[r2SCAN+rVV10] CaY2Te3 (space group P-3m1): ρλ along the worst axis = 107 ×10⁻¹⁶ Ω m²
[r2SCAN+rVV10] La6Ir2SeS3 (space group C2/m): ρλ along the worst axis = 46.4 ×10⁻¹⁶ Ω m²